DFT results

A zinc vacancy defect in BaZn2Si2O7 [Cmcm, no. 63] (in the growth environment that most promotes this defect) was studied in r2SCAN with HSE06 band edges (remark: further charges may be stable), where its defect formation energy ΔHD,q (q = +2, EF = EV) equals 4.43 eV, its defect formation energy ΔHD,q (q = +1, EF = EV) equals 5.09 eV, its defect formation energy ΔHD,q (q = 0, EF = EV) equals 5.59 eV, its defect formation energy ΔHD,q (q = -1, EF = EV) equals 5.73 eV and its defect formation energy ΔHD,q (q = -2, EF = EV) equals 7.98 eV.
Ca2IrPdAl4 [Amm2, no. 38] was studied in DFT (r2SCAN), where its per-atom electron population of the occupied Ir(5d) states equals 8.4, its occupied Ir 5d band centre relative to EF equals -2.89 eV, its per-atom electron population of the occupied Pd(4d) states equals 9.4, its occupied Pd 4d band centre relative to EF equals -3.94 eV, its per-atom electron population of the occupied Al(3p) states equals 2.4 and its occupied Al 3p band centre relative to EF equals -2.83 eV.
Within DFT (r2SCAN), LaMg9Ga3 [C2/m, no. 12] is found to have a real dielectric function ε1(633 nm) of -22 and an imaginary part of the dielectric function at 633 nm of 25.
Within r2SCAN + SOC, BiRuTe [P21/c] is found to have a valence-band spin splitting of 0.00 meV, a valence-band spin-splitting coefficient α of 0.00 eV Å, a spin splitting of the conduction band of 0.00 meV and a spin-splitting strength α in the conduction band of 0.00 eV Å.
Within hybrid DFT (HSE06), a (110)-oriented film of YZr2Ga (thickness t ≈ 8 Å (ordered-cell indices), Ta substitution at the outermost Zr sites) is found to have a work function Φ of 3.39 eV.
Within DFT (r2SCAN), K3(HF)2(HSO4)(SO4) [C2, no. 5] is found to have an elastic tensor component C44 of 14.6 GPa, an elastic tensor component C55 of 8.8 GPa, an elastic tensor component C66 of 13.8 GPa, an elastic tensor component C15 of 1.1 GPa, an elastic tensor component C25 of -2.1 GPa and an elastic tensor component C35 of -1.3 GPa.
Sc6As5Se [C2/m, no. 12] was studied in DFT (r2SCAN), where its lowest principal value of ρe-ph at 300 K from the r2SCAN functional equals 15.94 μΩ-cm and its density × phonon-limited electrical resistivity at 300 K equals 79.0 μΩ cm g/cm³.
Within r2SCAN+rVV10, silicon-selenium glass (44 at.% Si and 56 at.% Se) (remark: a learned potential made the glass) is found to have a specific heat capacity in the harmonic approximation at 500 K of 0.419 J/g·K and a specific heat capacity in the harmonic approximation at 600 K of 0.425 J/g·K.
MgZr3Fe8 [R3m, no. 160] was studied in DFT (r2SCAN), where its magnetization M equals 1.20 μ_B/atom.
Within r2SCAN+rVV10 shifted to the HSE06 gap, UHBr6 [P-1, no. 2] is found to have a zero-frequency electronic refractive index of 2.01, an electronic dielectric constant of 4.06, a n(589 nm) of 2.11, a static electronic birefringence of 0.254, a birefringence (λ = 589 nm) of 0.294 and an Abbe's number of 13.
BaGdF5 [C2/c, no. 15] was studied in DFT (r2SCAN), where its lattice vibrational free energy at 50 K equals 41 meV/atom, its lattice vibrational free energy at 100 K equals 38 meV/atom, its lattice vibrational free energy at 200 K equals 23 meV/atom, its lattice vibrational free energy at 298 K equals -2 meV/atom, its lattice vibrational free energy at 600 K equals -119 meV/atom and its lattice vibrational free energy at 1000 K equals -333 meV/atom.
Mg3NbFe8 [R3m, no. 160] was studied in DFT (r2SCAN), where its bulk elastic modulus equals 112 GPa.
Within r2SCAN+rVV10, C6H16MgO8 [P2_1/c, no. 14] is found to have a bulk elastic modulus of 28 GPa.
Within r2SCAN and r2SCAN+rVV10, ZnBeTe2 [P-4m2] (remark: signs depend on the cell's orientation) is found to have a 51 component of the linear electro-optic tensor r of 1.64 pm/V and a 13 component of the linear electro-optic tensor r of 1.33 pm/V.
Within DFT (r2SCAN), LiAg3Te2 [P2_1/c, no. 14] is found to have an E_form of -0.32 eV atom⁻¹.
Within r2SCAN+U, MgPuF6 [C2/m, no. 12] is found to have an average QTAIM atomic volume of Mg of 4.5 Å^3, an average QTAIM atomic volume of Pu of 16.6 Å^3 and an average QTAIM atomic volume of F of 17.0 Å^3.